Simulation summary

the Wannier-Mott model (on r2SCAN's masses and permittivity) gives barium telluride (space group Cmcm) a radius of the exciton by the Wannier-Mott model of 17.2 Å and a binding energy of the exciton by the Wannier-Mott model of 0.067 eV.

the Wannier-Mott model (on r2SCAN's masses and permittivity) gives K2Mg3SiAs4 (space group C222) a radius of the exciton by the Wannier-Mott model of 11.2 Å and a binding energy of the exciton by the Wannier-Mott model of 0.099 eV.

the Wannier-Mott model (on r2SCAN's masses and permittivity) gives NaCuZn3Te4 (space group P6_3mc) a radius of the exciton by the Wannier-Mott model of 51.7 Å and a binding energy of the exciton by the Wannier-Mott model of 0.017 eV.

the Wannier-Mott model (on r2SCAN's masses and permittivity) gives Ca3Sn2Se5 (space group R-3m) a radius of the exciton by the Wannier-Mott model of 30.3 Å and a binding energy of the exciton by the Wannier-Mott model of 0.026 eV.

the Wannier-Mott model (on r2SCAN's masses and permittivity) gives Pb2HgBr2F2 (space group I4/mmm) a radius of the exciton by the Wannier-Mott model of 4.8 Å and a binding energy of the exciton by the Wannier-Mott model of 0.286 eV.

the Wannier-Mott model (on r2SCAN's masses and permittivity) predicts that mercurous chloride (space group R3m) has a radius of the exciton by the Wannier-Mott model of 11.7 Å and a binding energy of the exciton by the Wannier-Mott model of 0.132 eV.

the Wannier-Mott model (on r2SCAN's masses and permittivity) gives KInSbH (space group P3m1) a radius of the exciton by the Wannier-Mott model of 57.5 Å and a binding energy of the exciton by the Wannier-Mott model of 0.017 eV.

the Wannier-Mott model (on r2SCAN's masses and permittivity) predicts that BaTa2S4 (space group Pmm2) has a radius of the exciton by the Wannier-Mott model of 27.1 Å and a binding energy of the exciton by the Wannier-Mott model of 0.025 eV.